MgCuP2O7 in P-1, #2
functional: DFT-r2SCAN
energy above hull: 27 meV/atom
cohesive energy: 5.21 eV/atom
density: 3.50 g/cm³